DFT results

NiZr6Cl15 [Im-3m, No. 229] / DFT-r2SCAN / volume scaling exponent of the magnetic moment: 0.25 / bulk modulus: 33.2 GPa